r2SCAN+rVV10 gives the (110) surface of Hf3TaFe4 (P4/mmm) (10.9 Å film) (remark: doubtful: it includes the strain energy of another functional's geometry) a surface energy of 2.6 J/m².
r2SCAN gives the (105) surface of CaPtGe2 (Immm) a work function of 3.9 eV.
r2SCAN gives La3CoIn3Ge2 (P-62m) a log moment slope with log volume of 1.77 and a hydrostatic bulk modulus of 68.6 GPa.
PBEsol predicts that CrFe5In2 (I4/mmm) has a density of states within about 0.2 eV of the Fermi level of 0.889 states/eV per atom, a spin polarisation near the Fermi level of -6.40 %, a shear modulus (Hill average) of 57.62 GPa, a Young's modulus (Hill average) of 151.2 GPa, an elastic constant C11 of 236.8 GPa and an elastic constant C12 of 19.49 GPa.
r2SCAN predicts that Sr8AgSn2 (C2/m) has a magnetisation of 0.039 T and a spin polarisation at Fermi level of 51 %.
r2SCAN+U gives NaLi3Ni4F12 (Im-3) an energy above hull of 28 meV/atom and a density of 4.01 g/cm³.
r2SCAN with HSE06 band edges gives Cu_i in anhydrite II (calcium sulphate) (at the allowed chemical potentials that minimize its formation energy) (remark: further charges may be stable) a formation energy with Fermi level in mid gap of 3.08 eV.
r2SCAN with HSE06 band edges predicts that Va_Sc in CaSc2S4 (Pnma) (Wyckoff position 4c at (0.06, 0.25, 0.39), growth conditions giving the defect its lowest formation energy) (remark: further charges may be stable) has a formation energy with Fermi level at valence band top (charge +1) of 1.96 eV, a formation energy with Fermi level at valence band top (charge 0) of 3.13 eV, a formation energy with Fermi level at valence band top (charge -1) of 3.19 eV and a formation energy with Fermi level at valence band top (charge -3) of 5.11 eV.
r2SCAN gives Ca2Pt3GeSi4 (P-4m2) an electrons per atom (filled shells, Pt 5d) of 9.0, a band centre from the Fermi level (filled shells, Pt 5d) of -4.39 eV, an electrons per atom (filled shells, Ge 4s) of 1.5, a band centre from the Fermi level (filled shells, Ge 4s) of -8.77 eV, an electrons per atom (filled shells, Ge 4p) of 2.9 and a band centre from the Fermi level (filled shells, Ge 4p) of -4.68 eV.
r2SCAN+rVV10 gives K2Sb2TeSe3 (P1) a field gradient Vzz (Te) of 43.4 ×10²¹ V/m² and a field gradient's asymmetry (Te) of 0.95.
PET-MAD-S 1.6 (machine-learned potential) gives CdInGaSnAs4 (I-4) a formation energy of -0.3 eV per atom.
r2SCAN+rVV10 gives RhSb3 (Im-3) a bulk modulus of 102 GPa. Experimentally, it has a bulk modulus of 95 GPa (skutterudite).
HSE06 + SOC gives p-type conduction in Sc2VO4(AsO4) (I-4m2) a Seebeck coefficient at 900 K (doping 1e+18 per cm³) of 839 μV/K, a Seebeck coefficient at 900 K (doping 1e+19 per cm³) of 640 μV/K, a Seebeck coefficient at 900 K (doping 1e+20 per cm³) of 443 μV/K and a Seebeck coefficient at 900 K (doping 1e+21 per cm³) of 253 μV/K.
rVV10 predicts that N_O in uranyl difluoride (UO2F2) (R-3m) (1 in every 14 substituted) has a lattice constant a of 4.250 Å, a lattice constant c of 14.95 Å, a mean distance from the doped site to its nearest neighbour of 1.807 Å and a change in volume per atom of 0.075 %.
r2SCAN gives Zr4InC2S (P-6m2) a resistivity times mean free path along worst axis of 72.0 ×10⁻¹⁶ Ω m².
r2SCAN+rVV10 predicts that indium sulphide (In2S3) (Cmc2_1) (300 K) has a frequency below which heat is carried (50%) of 34 cm-1 and a frequency below which heat is carried (90%) of 89 cm-1.
r2SCAN predicts that YScPtAg (P4mm) has a field gradient Vzz (Y) of -2.74 ×10²¹ V/m², a field gradient's asymmetry (Y) of 0.00, a field gradient Vzz (Sc) of 1.16 ×10²¹ V/m², a field gradient's asymmetry (Sc) of 0.00, a quadrupole coupling size (Sc) of 6.16 MHz and a highest NQR line (Sc) of 1.32 MHz.
r2SCAN gives Li4GdSbO6 (C2) an energy above hull of 60 meV/atom, a cohesive energy of 4.82 eV/atom, a density of 5.07 g/cm³ and a formation energy with spin-orbit coupling of -2.320 eV/atom.
r2SCAN+rVV10 predicts that the hexagonal La(0001)/Mg(0001) interface has a work of separation of 1.65 J/m², a shortest distance across of 3.21 Å and a contact potential of -0.464 eV.
r2SCAN gives Ti3PtN (I4/mcm) a field gradient Vzz (N) of 0.09 ×10²¹ V/m², a field gradient's asymmetry (N) of 0.00, a quadrupole coupling size (N) of 0.046 MHz and a highest NQR line (N) of 0.034 MHz.
r2SCAN+rVV10 gives CsRbSiTeS2 (C2/m) an energy above hull of 7 meV/atom, a cohesive energy of 3.68 eV/atom, a density of 3.53 g/cm³ and a formation energy with spin-orbit coupling of -1.160 eV/atom.
r2SCAN gives BaCu8P4 (I4/m) a mean on site force constant (Ba) of 47 N/m, a mean on site force constant (Cu) of 87 N/m and a mean on site force constant (P) of 147 N/m.
r2SCAN+U shifted to the HSE06 gap gives SrLaMnTaO6 (Pc) a refractive index at 589 nm (at 16° from c) of 2.09, a refractive index at 589 nm (along b) of 2.10 and a refractive index at 589 nm (at 19° from a) of 2.11.
r2SCAN+rVV10 gives the GaAs(110)/Rb2S(110) interface, coincidence cell 2 a work of separation of 0.475 J/m², a shortest distance across of 2.30 Å and an interface dipole of 2.38 eV.
HSE06 gives KCu2HfBr8 (P-1) a calculated band gap of 0.9 eV.
r2SCAN predicts that the (11-20) surface of caesium tribromide (CsBr3) (R-3m) (slab thickness = 16.0 Å) has a surface energy of 0.1 J/m².
r2SCAN predicts that TaW3 (Fm-3m) has a volume of 16 Å³ per atom.
r2SCAN gives Mg4PdPtGe2 (P-6m2) a states at Fermi level with spin-orbit coupling of 0.21 per eV per atom.
r2SCAN+rVV10 predicts that Zr6CuO (P-1) has a density of 6.83 g/cm³, an energy above competing phases of 92 meV/atom, a cohesive energy of 6.10 eV/atom and a states at Fermi level of 0.77 per eV per atom.
r2SCAN and HSE06 gives TbCu(SO4)(OH)3 (Pnma) a highest polar longitudinal frequency of 3737 cm-1.
r2SCAN with HSE06 band edges predicts that Ge_N in magnesium germanium nitride (MgGeN2) (Cm) (Wyckoff position 2a at (0.2, 0, 0.09), chemical potentials set by the host's decomposition phases) (remark: further charges may be stable) has a formation energy with Fermi level at valence band top (charge +3) of 3.47 eV, a formation energy with Fermi level at valence band top (charge +2) of 3.29 eV, a formation energy with Fermi level at valence band top (charge +1) of 3.51 eV, a formation energy with Fermi level at valence band top (charge 0) of 4.38 eV and a formation energy with Fermi level at valence band top (charge -1) of 6.40 eV.
r2SCAN gives Ba2AgF8 (Immm) an isochoric specific heat at 298 K of 0.458 J/(g K).